DFT results

[HSE06 (on a learned potential's structures, which DFT didn't relax again where its forces were small, with any size correction from that potential's own relaxations, and in HSE06's lattice)] sinhalite (MgAlBO4), ion: Cu, by: interstitial, directions: 1: migration barrier for interstitial Cu along the easiest path, by HSE06 = 0.57 eV